DFT results

## LiAuS(010) surface in Fddd, outermost layer S, subsurface a half layer of Li and 2 Au, from the bulk band edges
HSE results
surface ionization energy: 6.0 eV

## HgZn$_2$Se$_3$(33$\bar{1}$) surface in Cc, outermost layer Se, subsurface HgZn$_2$Se$_2$, from the bulk band edges
HSE results
surface ionization energy: 6.0 eV

## Ag2MgSnSe4 in I-4, (112) surface, ending in 3 Se (out of 4 Se) over Ag2MgSn, from the bulk band edges
HSE results
surface ionization energy: 6.5 eV

## SiO$_2$(111) surface in I$\bar{4}$3m, outermost layer a half layer of O, subsurface O, from the bulk band edges
r²SCAN results
surface ionization energy: 9.4 eV
experiment: SiO2 (amorphous): surface ionisation energy = 9.4 eV

## C$_{24}$H$_{28}$B$_2$CaN$_{16}$O$_2$(10$\bar{1}$) surface in P$\bar{1}$, outermost layer H, subsurface H and HN, from the bulk band edges
HSE results
surface ionization energy: 6.4 eV

## BaTiV$_2$O$_8$(10$\bar{1}$2) surface in P$\bar{3}$m1, outermost layer O, subsurface O, from the bulk band edges
r²SCAN results
surface ionization energy: 7.7 eV

## BiRu$_2$O$_6$(10$\bar{1}$2) surface in P$\bar{3}$1m, outermost layer O, subsurface Ru, from the bulk band edges
r²SCAN results
surface ionization energy: 5.9 eV

## La3MnFeS7 in P63, (11-20) surface, ending in La over LaS2, from the bulk band edges
HSE results
surface ionization energy: 4.5 eV

## NaCuZrTe$_3$(001) surface in Pnma, 10.8 Å thick film
HISS results
surface ionization energy: 5.2 eV

## BaAuSbTe3 in P21/m, (11-1) surface, ending in 2 Te over Au, from the bulk band edges
HSE results
surface ionization energy: 4.9 eV

## HfSi$_2$O$_6$(110) surface in C2/c, outermost layer O, subsurface HfO, from the bulk band edges
HSE results
surface ionization energy: 8.2 eV

## SiBrCl in Cmcm, (120) surface
r2SCAN+rVV10 results
surface ionization energy: 6.0 eV